First-principles data

formula  symmetry  method  reflectance at a wavelength of 450 nm [%]  reflectance at a wavelength of 550 nm [%]  reflectance at a wavelength of 633 nm [%]  reflectance at a wavelength of 650 nm [%]
TiIrPd  Cmcm  r²SCAN  63  59  57  57